Simulation summary

Crystal & Space group & Case & Theory & Remark & Result \\
\hline
LaW$_{2}$N$_{3}$ & #123 & - & r2SCAN & - & density 11.13 g/cm³; energy above the lowest-energy combination of other phases 114 meV per atom; cohesive energy of the solid 6.61 eV/atom; density of states at the Fermi energy 0.36 per eV per atom \\
AgMgF6 & P-1 & - & r2SCAN & - & root-mean-square displacement of Ag along one axis at 298 K 0.083 Å; root-mean-square displacement of Mg along one axis at 298 K 0.097 Å; root-mean-square displacement of F along one axis at 298 K 0.120 Å \\
Yb5Sn3 & P63/mcm & - & r2SCAN & - & nearest-neighbour Yb–Sn distance 3.08 Å \\
Mg$_{2}$SnSiN$_{4}$ & #121 & - & r2SCAN & - & magnetic moment 0.00 μB per atom \\
Ba2Mn(PO4)2 & P21/c & - & r²SCAN+U & - & root-mean-square displacement of Ba along one axis at 298 K 0.106 Å; root-mean-square displacement of Mn along one axis at 298 K 0.098 Å; root-mean-square displacement of P along one axis at 298 K 0.089 Å; root-mean-square displacement of O along one axis at 298 K 0.128 Å \\
ordered W$_{0.5}$Mo$_{0.5}$Pd$_{2}$ & #123 & - & PBEsol & without LO-TO splitting & top zone-centre optical mode 240 cm⁻¹ \\
Ni$_{3}$Sn$_{2}$Sb (110) surface & #63 & film thickness 5.9 Å & HSE06 & doubtful: it includes the strain energy of another functional's geometry & E$_{surf}$ 1.23 J m⁻² \\
Ca$_{3}$Pt$_{3}$Ga$_{8}$ & #71 & - & r2SCAN & - & average interband contribution to Im(ε) in the 800–2500 nm range 28 \\
AgAlSiTe$_{4}$ & #82 & - & r²SCAN with spin–orbit coupling & - & thermopower of the undoped material at 600 K assuming DOS-proportional scattering -430 uV/K; thermopower of the undoped material at 900 K assuming DOS-proportional scattering -464 uV/K \\
ordered In$_{0.4}$Ga$_{0.6}$N & #160 & - & r2SCAN & - & unit-cell edge length a 3.321 Å; lattice constant c 41.06 Å; density 6.461 g/cm³; nearest-neighbor distance averaged over all atoms 1.995 Å \\
K2Li2TiS4 & P42/mcm & - & r²SCAN shifted to the HSE06 gap & - & threshold energy for direct absorption of 1 per micrometer 3.60 eV; calculated blueshift of the absorption onset from the bandgap 0.35 eV; threshold energy for direct absorption of 10 per micrometer 3.84 eV; direct absorption coefficient at 589 nm 0.00 per μm; theoretical maximum power conversion efficiency of a 0.5 μm thick solar cell from direct absorption 0.9 % \\
Cr2FeNi9 & P4/mmm & - & r2SCAN & - & 3d-projected local density of states at the Fermi level per eV per chromium atom 1.61; 3d-projected local density of states at the Fermi level per eV per iron atom 0.17; 3d-projected local density of states at the Fermi level per eV per nickel atom 0.81 \\
IrSi (100) surface & #14 & film thickness 12.6 Å & HSE06 & doubtful: it includes the strain energy of another functional's geometry & E$_{surf}$ 1.92 J m⁻² \\
melt-quenched amorphous Hf$_{0.65}$Zr$_{0.19}$Y$_{0.11}$Ti$_{0.05}$O$_{x}$ & - & - & r²SCAN+rVV10 & a learned potential made the glass; this method failed its lab check; its conductivities tend to be low & thermal conductivity at 100 K from Allen-Feldman theory 0.414 W/m·K; thermal conductivity at 150 K from Allen-Feldman theory 0.582 W/m·K; thermal conductivity at 200 K from Allen-Feldman theory 0.709 W/m·K; thermal conductivity at 250 K from Allen-Feldman theory 0.800 W/m·K; thermal conductivity at 400 K from Allen-Feldman theory 0.945 W/m·K; thermal conductivity at 500 K from Allen-Feldman theory 0.989 W/m·K \\
ordered Zr$_{0.5}$Ti$_{0.5}$As & #187 & - & r2SCAN & - & interband part of Im ε(ω) at a photon energy of 0.5 eV 56; interband part of Im ε(ω) at a photon energy of 0.75 eV 45; interband part of Im ε(ω) at a photon energy of 1 eV 36; interband part of Im ε(ω) at a photon energy of 1.25 eV 32; interband part of Im ε(ω) at a photon energy of 1.5 eV 24; interband part of Im ε(ω) at a photon energy of 2 eV 14 \\
Ba$_{6}$P$_{2}$Br$_{3}$Cl & #12 & - & r²SCAN+rVV10 & - & L* value 46; redness (a*) -7; yellowness (b*) -2; metric chroma C*$_{ab}$ 7 \\
LaPtAlN & #129 & - & r2SCAN & - & mean net atomic charge of La from Bader analysis 1.78 e; mean net atomic charge of Pt from Bader analysis -1.91 e; mean net atomic charge of Al from Bader analysis 2.17 e; mean net atomic charge of N from Bader analysis -2.04 e \\
elpasolite Cs$_{2}$LiLuCl$_{6}$ & - & - & r²SCAN+rVV10 & - & elastic constant C$_{11}$ 42.9 GPa; elastic constant C$_{12}$ 19.0 GPa; elastic constant C$_{44}$ 18.0 GPa \\
PtN$_{2}$O$_{2}$ & #166 & substitutional Au impurity at the Pt site (AuPt), 1 of 7 replaced & HSE06 & doubtful: it includes the strain energy of another functional's geometry & energy of substitution 3.39 eV \\
KMoO$_{2}$(AsO$_{4}$) & #62 & - & r2SCAN & - & root-mean-square displacement of K along one axis at 0 K 0.066 Å; root-mean-square displacement of Mo along one axis at 0 K 0.035 Å; root-mean-square displacement of As along one axis at 0 K 0.035 Å; root-mean-square displacement of O along one axis at 0 K 0.061 Å \\
Lu$_{2}$ZrO$_{5}$ & #15 & temperature: 300 & r2SCAN & - & lattice contribution to the c-axis thermal conductivity at 300 K from Boltzmann transport theory at the r2SCAN level 5.39 W/m·K \\
La$_{6}$AsO$_{12}$ & #148 & - & r2SCAN & - & maximum ρλ over the transport axes 96.8 ×10⁻¹⁶ Ω m²; transport spin polarization -100 % \\
Hf$_{5}$BN$_{4}$ & #87 & - & r2SCAN & - & L* value 70; redness (a*) 17; yellowness (b*) 21; metric chroma C*$_{ab}$ 28 \\
Hf$_{2}$Pd$_{2}$Ge & #127 & - & r2SCAN & - & small-sphere absorption in water over the 400–700 nm range 12 μm²/μm³; small-sphere absorption in water over the 700–1350 nm range 3.3 μm²/μm³ \\